{"compound": "Zr8FeNiCo2", "space_group": "P422", "method": "WC", "remark": "doubtful: it includes the strain energy of another functional's geometry", "energy of mixing from Zr4FeCo and Zr4NiCo in the I422 structure [meV/atom]": 7.364}